Simulation summary

When NaSnAs (P63mc, No. 186) is calculated with DFT-r2SCAN, the unit cell volume is 164.3 Å³ and the number of formula units Z is 2.
When TlIn2NpI6 (R3, No. 146) is calculated with r2SCAN+U, the cell volume (hexagonal axes, Z = 3) is 1443 Å³.
When SrCo2In2 (I4/mmm) is calculated with DFT-r2SCAN, the unit cell volume is 203.7 Å³ and the number of atoms in the cell is 10.
We ran N12 on KZnAs (P4/nmm, No. 129) and found that its unit cell volume (6 atoms) is 143.1 Å³.